Rb$_{2}$SnBr$_{2}$Cl$_{2}$ (#139) by r²SCAN+rVV10 shifted to the HSE06 gap -> calculated absorption edge offset above E$_{g}$ 0.00 eV, direct optical absorption coefficient α at λ = 589 nm 10 per μm, limiting efficiency of a 0.5-micrometre-thick solar cell based on the direct absorption spectrum 24.7 %
Co$_{3}$IrSb$_{12}$ (#148) by r²SCAN shifted to the HSE06 gap+SOC -> calculated absorption edge offset above E$_{g}$ 0.00 eV, photon energy hν at the 10 per micron onset of direct absorption 1.58 eV, direct optical absorption coefficient α at λ = 589 nm 46 per μm, limiting efficiency of a 0.5-micrometre-thick solar cell based on the direct absorption spectrum 13.5 %
Sr$_{4}$SnTe$_{5}$ (#79) by r²SCAN+rVV10 shifted to the HSE06 gap -> calculated absorption edge offset above E$_{g}$ 0.05 eV, photon energy hν at the 10 per micron onset of direct absorption 2.22 eV, direct optical absorption coefficient α at λ = 589 nm 0.00 per μm, limiting efficiency of a 0.5-micrometre-thick solar cell based on the direct absorption spectrum 17.6 %
Ca$_{2}$NpTcN$_{5}$ (#36) by r²SCAN shifted to the HSE06 gap -> calculated absorption edge offset above E$_{g}$ 0.05 eV, photon energy hν at the 10 per micron onset of direct absorption 1.12 eV, direct optical absorption coefficient α at λ = 589 nm 20 per μm, limiting efficiency of a 0.5-micrometre-thick solar cell based on the direct absorption spectrum 30.4 %
ZnNiPdO$_{4}$ (#74) by r²SCAN+U shifted to the HSE06 gap -> calculated absorption edge offset above E$_{g}$ 0.78 eV, photon energy hν at the 10 per micron onset of direct absorption 2.90 eV, direct optical absorption coefficient α at λ = 589 nm 2.5 per μm, limiting efficiency of a 0.5-micrometre-thick solar cell based on the direct absorption spectrum 12.8 %
Ba2TiMoO6 (I4/mmm) by r²SCAN+U shifted to the HSE06 gap -> calculated absorption edge offset above E$_{g}$ 1.92 eV, photon energy hν at the 10 per micron onset of direct absorption 2.46 eV, direct optical absorption coefficient α at λ = 589 nm 0.11 per μm, limiting efficiency of a 0.5-micrometre-thick solar cell based on the direct absorption spectrum 1.9 %
MgCr2F12 (P-1) by r²SCAN+U+rVV10 shifted to the HSE06 gap -> calculated absorption edge offset above E$_{g}$ 0.08 eV, photon energy hν at the 10 per micron onset of direct absorption 4.35 eV, direct optical absorption coefficient α at λ = 589 nm 0.00 per μm, limiting efficiency of a 0.5-micrometre-thick solar cell based on the direct absorption spectrum 6.0 %
Sr$_{3}$MgGeN$_{4}$ (#52) by r²SCAN shifted to the HSE06 gap -> calculated absorption edge offset above E$_{g}$ 0.41 eV, photon energy hν at the 10 per micron onset of direct absorption 3.85 eV, direct optical absorption coefficient α at λ = 589 nm 0.00 per μm, limiting efficiency of a 0.5-micrometre-thick solar cell based on the direct absorption spectrum 4.1 %
Sr$_{5}$Mn$_{5}$O$_{13}$ (#83) by r²SCAN+U shifted to the HSE06 gap -> calculated absorption edge offset above E$_{g}$ 0.01 eV, photon energy hν at the 10 per micron onset of direct absorption 2.35 eV, direct optical absorption coefficient α at λ = 589 nm 3.1 per μm, limiting efficiency of a 0.5-micrometre-thick solar cell based on the direct absorption spectrum 21.7 %
Ag$_{3}$SnP$_{7}$ (#11) by r²SCAN shifted to the HSE06 gap -> calculated absorption edge offset above E$_{g}$ 0.37 eV, photon energy hν at the 10 per micron onset of direct absorption 1.92 eV, direct optical absorption coefficient α at λ = 589 nm 18 per μm, limiting efficiency of a 0.5-micrometre-thick solar cell based on the direct absorption spectrum 22.7 %
Bi$_{3}$O$_{2}$Se$_{3}$ (#139) by r²SCAN shifted to the HSE06 gap+SOC -> calculated absorption edge offset above E$_{g}$ 0.15 eV, direct optical absorption coefficient α at λ = 589 nm 43 per μm, limiting efficiency of a 0.5-micrometre-thick solar cell based on the direct absorption spectrum 10.5 %
Na$_{2}$NiAlO$_{4}$ (#10) by r²SCAN+U shifted to the HSE06 gap -> calculated absorption edge offset above E$_{g}$ 0.24 eV, photon energy hν at the 10 per micron onset of direct absorption 2.18 eV, direct optical absorption coefficient α at λ = 589 nm 0.00 per μm, limiting efficiency of a 0.5-micrometre-thick solar cell based on the direct absorption spectrum 17.2 %